PBEsol gives Hg5Se4Te (R3m) (on the lattice of Cd5Se4Te) a lowest ω_opt(Γ) (< 0 if imaginary) of 14.39 cm-1.

optB88-vdW predicts that tetragonal I4Rb2Se (I4/mmm) has a lowest ω_opt(Γ) (< 0 if imaginary) of 21.76 cm-1.

LDA gives tetragonal BeN2Pb (I-42d) a lowest ω_opt(Γ) (< 0 if imaginary) of 117.4 cm-1.

PBEsol predicts that rhombohedral iron(III) oxide (R-3c) has a lowest ω_opt(Γ) (< 0 if imaginary) of 180.4 cm-1.

BEEF-vdW gives hexagonal Si2VW (P-6m2) a lowest ω_opt(Γ) (< 0 if imaginary) of 170.6 cm-1.

r²SCAN predicts that tetragonal InOScYb2 (P4/mmm) has a lowest ω_opt(Γ) (< 0 if imaginary) of 87.09 cm-1.

PET-MAD-S 1.6 (machine-learned potential) gives rhombohedral CdHg3S2Te2 (R3m) a lowest ω_opt(Γ) (< 0 if imaginary) of 11.86 cm-1.

PBEsol predicts that CdMg4O5 (I-4m2) (+6.75% shear strain between [001] and [100]) has a lowest ω_opt(Γ) (< 0 if imaginary) of 78.22 cm-1, an average electronic part of the relative permittivity of 3.627 and a n∞ (orientational average) of 1.905.